DFT results

At the hybrid DFT (HSE06) level, monoclinic AgMnO2 (C2/m, no. 12) shows a maximum magnitude of the atomic-sphere moment μ(Mn) of 3.34 μ_B.